We ran r2SCAN meta-GGA on monoclinic Cu3Ag intermetallic (No. 11) and found that its imaginary dielectric function ε2 (interband only) at 3 eV is 6.0 and its imaginary dielectric function ε2 (interband only) at 5 eV is 4.6.
When monoclinic Ca2PtSnO6 (calcium platinum tin oxide) (No. 14) is calculated with r2SCAN shifted to the HSE06 gap, the long-wavelength refractive index is 2.23, the optical permittivity ε_opt is 4.96, the 589 nm refractive index is 2.33, the long-wavelength Δn is 0.019, the optical birefringence at 589 nm is 0.020 and the Abbe number (νd) is 14.
We ran r2SCAN meta-GGA on Ba2Ag4InSn3 (P-4m2) and found that its D(E) averaged from about 0.4 eV below to about 0.4 eV above EF is 0.483 states/eV per atom.
We ran r2SCAN meta-GGA on hexagonal La2NiPdGe2 (lanthanum nickel palladium germanide) (No. 187) and found that its reflectance at 450 nm is 38 %, its reflectance at 550 nm is 39 %, its reflectance at 633 nm is 51 % and its reflectance at 650 nm is 54 %.
We ran r2SCAN+U+rVV10 on trigonal CsLiVCl6 (cesium lithium vanadium chloride) (No. 149) and found that its V atomic magnetic moment μ(V) is 1.00 μB.
We ran r2SCAN meta-GGA on double perovskite Ca2AlNbO6 (300 K) and found that its median mean free path of heat-carrying phonons is 33 nm, its median velocity of the phonons responsible for heat conduction is 4.1 km/s and its median τ of heat-carrying phonons is 6.9 ps.
We ran r2SCAN meta-GGA on tetragonal Pd6SnBi2 intermetallic (No. 107) and found that its closest Pd–Bi contact distance is 2.72 Å, its closest Pd–Sn contact distance is 2.80 Å and its shortest Pd–Pd distance is 2.82 Å.
We ran r2SCAN+rVV10 on triclinic C22H24Cd2N10O12S2 (No. 2) and found that its hole effective mass at 3° from the normal to the bc plane is 18 m_0.
We ran r2SCAN meta-GGA on MgNi2In4 (R-3m) and found that its plasma energy is 5.79 eV, its √⟨v_F²⟩ is 7.52 ×10⁵ m/s, its bulk resistivity × electron mean free path is 11.8 ×10⁻¹⁶ Ω m², its ωp,min is 3.84 eV, its max. plasma freq. is 6.54 eV and its best-axis ρλ is 9.53 ×10⁻¹⁶ Ω m².
When triclinic Cs1 F6 Fe1 Sb1 (No. 1) is calculated with HSE06 hybrid DFT, the largest magnitude of the magnetisation integrated over one Fe-centred atomic sphere is 3.37 μB.
When the (101) surface plane of tetragonal CuMg6ZnO8 (copper magnesium zinc oxide) (No. 123) (Mg2O2 termination above CuMgO2 and, on the other side, MgZnO2 termination above Mg2O2) is calculated with r2SCAN meta-GGA, the average surface energy is 1.66 J m⁻² and the directionally averaged mean tensile surface stress f is 2.1 N/m.
When the C–vacancy complex (C_{Si}–v_{Si}) in 3C-SiC is calculated with HSE06 hybrid DFT (remark: C_Si–v_Si(+1) can rearrange into a lower defect; C_Si–v_Si can rearrange into a lower defect), the net magnetic moment of the defect with charge +1 is 1 μB.
We ran r2SCAN+rVV10 with HSE06 band edges on BaO (100) (Fm-3m) on an YOF (0001) (R-3m) substrate and found that its VBM of BaO relative to YOF is 3.46 eV and its CBM of BaO relative to YOF is 0.03 eV.
We ran r2SCAN with HSE06 band edges on substitutional N on the O site in rhombohedral Sr3ZnPtO6 (strontium zinc platinum oxide) (No. 167) (at the defect's most favorable μ limit) and found that its formation energy (charge 0, Fermi level at VBM) is 3.56 eV and its formation energy (charge -1, Fermi level at VBM) is 5.42 eV.
When the 193Ir nuclear gamma resonance (NGR) spectrum of tetragonal Br2 Cl4 Ir1 Rb2 (No. 139) is calculated with r2SCAN+rVV10, the Ir isomer shift relative to Ir metal is -1.15 mm/s.
When Ca2V3O8 (C2/m) (+0.75% biaxial strain in the (001) plane) is calculated with HSE06 hybrid DFT, the a-axis lattice constant is 11.23 Å, the b-axis length is 6.216 Å, the lattice parameter c is 4.838 Å, the density is 3.819 g cm⁻³, the average nearest-neighbor distance is 1.908 Å and the distance from calcium to the closest atom in its first coordination shell is 2.314 Å.
We ran HSE06 hybrid DFT on orthorhombic Ba1 Ga2 Se2 Te2 (No. 66) and found that its calculated smallest direct gap is 1.92 eV, its calculated Eg (with SOC) is 1.69 eV and its calculated direct gap Eg,dir with spin-orbit coupling included is 1.86 eV.
We ran HSE06 hybrid DFT on Na3InCr2S6 (C2/m) and found that its calculated electronic band gap is 2.7 eV.
We ran r2SCAN meta-GGA on Zr5Mn4Ni (P4/mmm) and found that its imaginary dielectric function ε2 (interband only) at 0.5 eV is 69, its imaginary dielectric function ε2 (interband only) at 0.75 eV is 47, its imaginary dielectric function ε2 (interband only) at 1 eV is 41, its imaginary dielectric function ε2 (interband only) at 1.25 eV is 36, its imaginary dielectric function ε2 (interband only) at 1.5 eV is 33 and its imaginary dielectric function ε2 (interband only) at 2 eV is 24.
When SnO2 (110) (P4_2/mnm) on a TiS3 (001) (P2_1/m) substrate, fit 2 is calculated with r2SCAN+rVV10 with HSE06 band edges, the VBM of SnO2 relative to TiS3 is -2.59 eV and the CBM of SnO2 relative to TiS3 is -0.827 eV.
When orthorhombic Ag2 O3 Si1 (No. 19) is calculated with r2SCAN with spin–orbit coupling (remark: The undoped crystal's own electrons and holes change the coefficient by 10 μV/K or more up to 10¹⁹ per cm³ at 900 K, and the second set's often at heavier doping and lower temperature too. Those values, of which some even have their sign reversed, hang on the gap, and on giving electrons and holes the same relaxation time. r2SCAN usually makes a gap too narrow. HSE06 gives these bands a gap of 2.00 eV), the undoped thermopower S at 600 K with relaxation time inversely proportional to the DOS is -842 μV/K and the undoped thermopower S at 900 K with relaxation time inversely proportional to the DOS is -565 μV/K.
We ran r2SCAN meta-GGA on monoclinic Ca3Mg7Pt4 intermetallic (No. 12) and found that its bulk modulus B0 is 64 GPa.
We ran GGA-PBEsol on Ga3B2P3Sb2 (R3m) and found that its V/N is 19 Å³/atom.
We ran r2SCAN+U on orthorhombic ZnV3O7 (zinc vanadium oxide) (No. 62) and found that its E_f is -2.3 eV per atom.
We ran HSE06 hybrid DFT on Rb2H4TeO6 (C2/c) and found that its calculated smallest direct gap is 4.78 eV, its calculated Eg (with SOC) is 4.78 eV and its calculated direct gap Eg,dir with spin-orbit coupling included is 4.78 eV.
When trigonal Ta10Ga6B (tantalum gallium boride) (No. 162) is calculated with r2SCAN meta-GGA, the L* is 78, the a* value is -2, the CIELAB b* is 4 and the C*ab is 5.
When wurtzite BeO (No. 186) (uniaxially strained by -1.2% along [1-100]) is calculated with GGA-PBEsol, the directional harmonic mean hole mass ⟨1/mh*⟩⁻¹ is 1.153 m_0, the energy relative to the unstrained structure is 1.305 meV atom⁻¹ and the uniaxial normal stress (compression negative) is -4.747 GPa.
We ran r2SCAN+rVV10 on Cr(110) on Mo2C(101) (ζ-Fe2N structure) and found that its metal–substrate distance is 1.51 Å.
When tetragonal V5Sb4 (vanadium antimonide) (No. 87) is calculated with r2SCAN meta-GGA, the V RMS displacement per axis at 298 K is 0.079 Å and the Sb RMS displacement per axis at 298 K is 0.079 Å.
We ran PBEsol+DMFT on substitutional Mo on the Mg site in huanzalaite (MgWO4) (1/4 substitution) and found that its long-time d-shell moment in the paramagnet (maximum over sites) is 2.652 μB and its largest instantaneous d-electron local moment is 2.862 μB.
We ran SevenNet-l3i5 (machine-learned potential) on monoclinic As2 Sb1 Sr1 (No. 12) and found that its ω_max(Γ) of the simulation cell is 200.2 cm^-1 and its excess enthalpy over a mechanical mixture of C2/m SrSb3 and C2/m SrAs3 is 13.12 meV atom⁻¹.
We ran r2SCAN meta-GGA on the (101) surface plane of tetragonal RuNbO4 (ruthenium niobium oxide) (No. 109) (O termination above RuO2) and found that its work function φ is 5.9 eV.